orthorhombic BaP4Te2 (Pnma) | r²SCAN+rVV10 and r²SCAN | electron Frohlich coupling 0.816 | electron polaron binding 10 meV | electron polaron mass 0.62 m_e | hole Frohlich coupling 0.927 | hole polaron binding 12 meV | hole polaron mass 0.73 m_e
Mg2Si2As3P (C2) | DFT (r2SCAN) | electron Frohlich coupling 0.249 | electron polaron binding 12 meV | electron polaron mass 0.37 m_e | hole Frohlich coupling 0.255 | hole polaron binding 12 meV | hole polaron mass 0.35 m_e
monoclinic BaAs2P (C2/m) | r²SCAN+rVV10 and r²SCAN | electron Frohlich coupling 0.681 | electron polaron binding 11 meV | electron polaron mass 0.52 m_e | hole Frohlich coupling 0.692 | hole polaron binding 11 meV | hole polaron mass 0.57 m_e
orthorhombic KHo2CuSe4 (Cmcm) | r²SCAN+rVV10 and r²SCAN | electron Frohlich coupling 1.99 | electron polaron binding 43 meV | electron polaron mass 1.0 m_e | hole Frohlich coupling 1.83 | hole polaron binding 40 meV | hole polaron mass 0.87 m_e
tetragonal BiNbO4 (I4_1/a) | DFT (r2SCAN) | electron Frohlich coupling 3.07 | electron polaron binding 177 meV | electron polaron mass 3.1 m_e | hole Frohlich coupling 3.13 | hole polaron binding 182 meV
monoclinic La2GeS5 (P2_1/c) | DFT (r2SCAN) | electron Frohlich coupling 2.52 | electron polaron binding 81 meV | electron polaron mass 2.8 m_e | hole Frohlich coupling 2.02 | hole polaron binding 64 meV | hole polaron mass 1.5 m_e
tetragonal Zn2SeS (P-4m2) | DFT (r2SCAN) | electron Frohlich coupling 0.459 | electron polaron binding 17 meV | electron polaron mass 0.18 m_e | hole Frohlich coupling 0.897 | hole polaron binding 33 meV | hole polaron mass 0.68 m_e
LiCa4B3N6 (Im-3m) | DFT (r2SCAN) | electron Frohlich coupling 1.74 | electron polaron binding 103 meV | electron polaron mass 0.59 m_e | hole Frohlich coupling 2.42 | hole polaron binding 144 meV | hole polaron mass 1.3 m_e
tetragonal InVO4 (I4_1/amd) | DFT (r2SCAN) | electron Frohlich coupling 5.42 | electron polaron binding 324 meV | hole Frohlich coupling 5.63 | mean longitudinal polar phonon 55 meV
La2O2(SeO4) (C2/c) | DFT (r2SCAN) | electron Frohlich coupling 2.66 | electron polaron binding 148 meV | electron polaron mass 1.2 m_e | hole Frohlich coupling 7.15 | mean longitudinal polar phonon 54 meV
tetragonal BaCa2Ti2H14 (I4/mmm) | DFT (r2SCAN) | electron Frohlich coupling 1.99 | electron polaron binding 128 meV | electron polaron mass 1.6 m_e
CuHg2AlS4 (I-4) | DFT (r2SCAN) | electron Frohlich coupling 0.505 | electron polaron binding 11 meV | electron polaron mass 0.12 m_e | hole Frohlich coupling 1.35 | hole polaron binding 29 meV | mean longitudinal polar phonon 21 meV